DFT results

schafarzikite-type MgSb₂O₄ by r2SCAN -> cell volume (28 atoms) 430.9 Å³, volume per atom 15.39 Å³
Cu₂NiMoO₆ (space group R3) by PBEsol -> cell volume V (hexagonal axes) 304.8 Å³, number of formula units Z 3
Rb₂KCrI₆ (space group P-3m1) by PBEsol -> volume of the conventional unit cell 462.6 Å³, number of formula units Z 1, volume per atom 46.26 Å³
omeiite (OsAs₂) (space group Pnnm) by r2SCAN -> volume of the unit cell 102.0 Å³, number of formula units Z 2